First-principles data

| compound | symmetry | system | measured | functional | remark | result |
|---|---|---|---|---|---|---|
| ZrWCoSi2 | I-4m2 | biaxially strained by +1.5% in the (110) plane | - | SevenNet-l3i5 (machine-learned potential) | - | lowest optical phonon at the zone centre (negative if imaginary) 23.00 cm⁻¹ |
| Ba2HfPtO6 | Fm-3m | - | - | PET-OMat-S (machine-learned potential) | - | lowest optical phonon at the zone centre (negative if imaginary) 112.1 cm⁻¹; mean lattice thermal conductivity at 300 K 7.020 W/(m K); mean lattice thermal conductivity at 300 K with a single isotope of each element 7.053 W/(m K) |
| BaScCuTe3 | Cmcm | - | - | DFT (r2SCAN) | - | lowest optical phonon at the zone centre (negative if imaginary) 43.72 cm⁻¹; mean lattice thermal conductivity at 300 K 1.675 W/(m K); mean lattice thermal conductivity at 300 K with a single isotope of each element 1.685 W/(m K) |
| In2AlP2As | P3m1 | - | - | PET-MAD-S 1.6 (machine-learned potential) | - | lowest optical phonon at the zone centre (negative if imaginary) 50.44 cm⁻¹; mean lattice thermal conductivity at 300 K 32.88 W/(m K); lattice thermal conductivity across the c axis at 300 K 36.48 W/(m K); lattice thermal conductivity along the c axis at 300 K 25.68 W/(m K); mean lattice thermal conductivity at 300 K with a single isotope of each element 32.97 W/(m K) |
| TiV6Ga | Amm2 | - | - | DFT (PBEsol) | - | lowest optical phonon at the zone centre (negative if imaginary) 58.88 cm⁻¹; electron-phonon coupling constant λ 1.008; electrons' mean free path at 300 K 1.556 nm |
| AgAuIn2 | P-3m1 | - | - | PET-OMat-S (machine-learned potential) | - | lowest optical phonon at the zone centre (negative if imaginary) 62.19 cm⁻¹ |
| Sb3Te2 | R-3m | - | - | DFT (r2SCAN) | - | lowest optical phonon at the zone centre (negative if imaginary) 30.86 cm⁻¹ |
| magnesium acetylide | C2/m | - | - | PET-MAD-S 1.6+D3(BJ) (machine-learned potential) | - | lowest optical phonon at the zone centre (negative if imaginary) 165.8 cm⁻¹ |
| SrW2O6 | C2/m | -0.5% biaxial strain in the (001) plane | - | HISS+SOC | - | lowest optical phonon at the zone centre (negative if imaginary) 115.2 cm⁻¹ |
| MgAu2AgAl2 | P-3m1 | - | - | SevenNet-l3i5 (machine-learned potential) | - | lowest optical phonon at the zone centre (negative if imaginary) 54.62 cm⁻¹ |
| HfCuSn | P-6m2 | - | - | DFT (PBEsol) | - | lowest optical phonon at the zone centre (negative if imaginary) 75.56 cm⁻¹ |
| AlNb2Mo | Fm-3m | - | - | DFT (LDA) | - | lowest optical phonon at the zone centre (negative if imaginary) 136.9 cm⁻¹ |
| WVSiN | Pmm2 | - | - | DFT (PBEsol) | - | lowest optical phonon at the zone centre (negative if imaginary) 132.6 cm⁻¹; electron-phonon coupling constant λ 0.522; electrons' mean free path at 300 K 4.023 nm |
| Sn2SiGeO8 | I-4m2 | - | - | SevenNet-0 (machine-learned potential) | - | lowest optical phonon at the zone centre (negative if imaginary) 114.5 cm⁻¹ |
| CuHg2AlS4 | I-42m | - | - | hybrid DFT (HSE06) | - | lowest optical phonon at the zone centre (negative if imaginary) 41.09 cm⁻¹ |
| SnZr3 | I4/mmm | - | - | hybrid DFT (HSE06) | - | lowest optical phonon at the zone centre (negative if imaginary) 124.4 cm⁻¹ |
| nitrogen | C2221 | - | - | DFT (LDA) | doubtful: the cell isn't fully relaxed | lowest optical phonon at the zone centre (negative if imaginary) -57.52 cm⁻¹ |
| Y3InN | Pm-3m | biaxially strained by +0.75% in the (001) plane | - | hybrid DFT (HSE06) | - | lowest optical phonon at the zone centre (negative if imaginary) 111.7 cm⁻¹ |
| Rb2LaBiTe4 | P2/m | lattice fixed to that of Cs2LaBiTe4 | - | DFT (r2SCAN) | - | lowest optical phonon at the zone centre (negative if imaginary) 27.08 cm⁻¹; mean electronic relative permittivity 6.992; long-wavelength refractive index (mean over directions) 2.644 |
| NaYRuH6 | F-43m | - | - | hybrid DFT (HSE06) | - | lowest optical phonon at the zone centre (negative if imaginary) 168.8 cm⁻¹ |
| BaRh2Sn | R-3m | -1.5% uniaxial strain along [0001] | - | hybrid DFT (HSE06) | - | lowest optical phonon at the zone centre (negative if imaginary) 60.29 cm⁻¹ |
| YGaN2 | R3m | - | - | PET-OMat-S (machine-learned potential) | - | lowest optical phonon at the zone centre (negative if imaginary) 39.15 cm⁻¹ |
| ZrWTi2 | Fm-3m | - | - | MACE-MPA-0 (machine-learned potential) | - | lowest optical phonon at the zone centre (negative if imaginary) 86.42 cm⁻¹ |
| Pt7Ni5 | Pmm2 | - | - | DFT (PBEsol) | - | lowest optical phonon at the zone centre (negative if imaginary) 69.99 cm⁻¹ |
| Na2CuAsSe4 | I-42m | - | - | DFT (r2SCAN) | - | lowest optical phonon at the zone centre (negative if imaginary) 52.24 cm⁻¹ |
| B3N2P | Imm2 | biaxially strained by +3.6% in the (100) plane | - | SOGGA11 | - | lowest optical phonon at the zone centre (negative if imaginary) 354.1 cm⁻¹ |
| ZrSn2S2Se4 | P3m1 | -1.2% axial strain in the [0001] direction | - | r2SCAN+D3(BJ) | - | lowest optical phonon at the zone centre (negative if imaginary) 21.85 cm⁻¹ |
| Mn3Rh | Pm-3m | - | - | MACE-MPA-0 (machine-learned potential) | - | lowest optical phonon at the zone centre (negative if imaginary) 120.8 cm⁻¹ |
| TaPt3Zn2 | P4/mmm | lattice fixed to that of VPt3Zn2 | - | PET-OMat-S (machine-learned potential) | - | lowest optical phonon at the zone centre (negative if imaginary) 60.99 cm⁻¹ |
| ScNi4Au | F-43m | - | - | DFT (PBEsol) | - | lowest optical phonon at the zone centre (negative if imaginary) 118.9 cm⁻¹ |
| hafnium diselenide | I-42d | - | HfSe2 (P-3m1): electronic permittivity = 8.05 (in the basal plane, infrared reflectivity), refractive index = 2.84 (at 589 nm, only one index listed) | DFT (PBEsol) | - | lowest optical phonon at the zone centre (negative if imaginary) 49.62 cm⁻¹; mean electronic relative permittivity 6.286; long-wavelength refractive index (mean over directions) 2.507; birefringence (extraordinary less ordinary index) 0.093 |
| VPt3Zn2 | P4/mmm | - | - | DFT (PBEsol) | - | lowest optical phonon at the zone centre (negative if imaginary) 56.87 cm⁻¹ |